Computed values

AuKS (space group Cmcm, no. 63) by GGA-PBE => E_form -0.8 eV per atom
Sn3ZnZr5 (space group P63/mcm, no. 193) by r²SCAN => E_form -0.6 eV per atom